First-principles data

r²SCAN gives a neutral Va_Ni center in HfNi6Si4 (No. 187) a change of the net moment by a vacancy of 0.00 μB. r²SCAN gives TiCrC (No. 189) a magnetisation of 0.49 T and a spin polarisation at Fermi level of -40 %. an estimate of Ce³⁺'s light (r2SCAN+U ΔSCF and a learned potential's force constants) gives NaLi3CaGd4Mg3Si4O16F8 (C2) an estimated Stokes shift of Ce³⁺ of 0.38 eV and an estimated width of each of Ce³⁺'s two emission bands at 300 K of 262 meV. r2SCAN+U gives TiSi2O5 (No. 2) a density of 2.88 g/cm³ and an energy above competing phases of 68 meV/atom. HSE predicts that BaAuSn3 (No. 107) has a theoretical band gap of 0.00 eV. HSE gives a neutral Li_Fe center in LiFeO3 (No. 148) (40-site supercell) (remark: doubtful) a theoretical widest gap near the Fermi level of 0.790 eV. r2SCAN with HSE06 band edges predicts that a Dy_Ba center in BaZn3Sn4O12 (No. 204) (at the allowed chemical potentials that minimize its formation energy) has a formation energy with Fermi level at valence band top (charge +1) of -2.73 eV and a formation energy with Fermi level at valence band top (charge 0) of 0.22 eV. r2SCAN+U gives Rb2KMnF6 (No. 87) an effective density of valence states at 300 K of 1e+21 per cm³, a distance to the next valence band of its spin of 1.76 eV and a distance to the valence top of the other spin of 2.24 eV. PBEsol+SOC predicts that Ba2VO4 (No. 139) (biaxially strained by +3% in the (100) plane) has a net magnetic moment of 0.11 μB per atom. the Bethe-Salpeter equation (on r2SCAN's bands) gives thallium(III) phosphate (TlPO4) (No. 63) a binding energy of the lowest singlet exciton by the Bethe-Salpeter equation of 0.346 eV, a height of the lowest singlet exciton above the lowest triplet of 34.4 meV and a separation of the lowest singlet from the first that isn't dark of 0.000 meV. r²SCAN gives SiBPN4 (No. 146) a largest shear thickness coupling k2 of 0.3 %, a largest clamped film e31f of 0.24 C/m² and a largest harvesting figure of 1.0 GPa. r²SCAN gives the 119Sn Mössbauer spectrum of ZrTiSn (P4/nmm) an isomer shift against CaSnO3 or SnO2 (Sn) of 1.66 mm/s, a quadrupole splitting (Sn) of 0.19 mm/s, a field gradient Vzz (Sn) of -2.29 ×10²¹ V/m² and a field gradient's asymmetry (Sn) of 0.00. GGA-PBEsol predicts that K5CuBi2 (R-3m) has a mean electron effective mass of 0.13 electron masses. HSE06 + SOC gives Zr2TeS3 (No. 12) a undoped Seebeck coefficient (300 K) of 368 μV/K, a undoped Seebeck coefficient (600 K) of 200 μV/K and a undoped Seebeck coefficient (900 K) of 136 μV/K. r²SCAN predicts that Sr2LaF7 (P3m1) has a distance to the next conduction band of 0.00 eV, a hole mass of 6.8 m_e, a hole density of states mass of 23 m_e, an effective density of valence states at 300 K of 2.7e+21 per cm³ and a distance to the next valence band of 0.18 eV. r2SCAN with HSE06 band edges gives a La_Sr center in Sr6ScAl(BO3)6 (No. 148) (at the allowed chemical potentials that minimize its formation energy) (remark: further charges may be stable) a formation energy with Fermi level in mid gap of -0.37 eV. r2SCAN+U predicts that MgVO2 (I41/amd) has a volume of 9.7 Å³ per atom. r²SCAN predicts that Cr2MnCo5 (No. 139) has a log moment slope with log volume of 1.08 and a hydrostatic bulk modulus of 135 GPa. r²SCAN gives PbIn2PuO8 (Cmmm) an electron density of states mass of 0.98 m_e, an effective density of conduction states at 300 K of 2.4e+19 per cm³, a distance to the next conduction band of its spin of 0.32 eV, a hole mass of 8.9 m_e, a hole density of states mass of 10 m_e and an effective density of valence states at 300 K of 8.4e+20 per cm³. r²SCAN predicts that La2PdZrS5 (Cmc21) has a volume of 21.6 Å³ per atom. r²SCAN gives In2C (No. 147) a density of 6.00 g/cm³, a cohesive energy of 4.09 eV/atom and a states at Fermi level of 0.36 per eV per atom. r2SCAN+rVV10 predicts that C7H8N2O3S (No. 2) has an elastic constant (C24) of -1.4 GPa, an elastic constant (C25) of 2.3 GPa, an elastic constant (C26) of -11.1 GPa, an elastic constant (C34) of 3.4 GPa, an elastic constant (C35) of 7.4 GPa and an elastic constant (C36) of -2.9 GPa. r2SCAN+rVV10 with HSE06 band edges gives a Te_i center in NaPrTe2 (No. 227) a zero phonon line (electron capture at charge +2) of 1.08 eV, a relaxation energy (electron capture at charge +2) of 0.64 eV, an emission peak if radiative (electron capture at charge +2) of 0.44 eV and an emission width at 300 K (electron capture at charge +2) of 0.43 eV. r²SCAN gives La3Ni7Ru2 (R-3m) a unscreened plasma energy of free electrons of 1.94 eV, a least unscreened plasma energy over polarisations of 1.77 eV, a lowest plasmon of 11.92 eV, a plasmonic quality −ε1/ε2 at 633 nm of 0.10, a sunlight absorbed by an opaque piece of 37 % and a daylight through a 10 nm film of 16 %.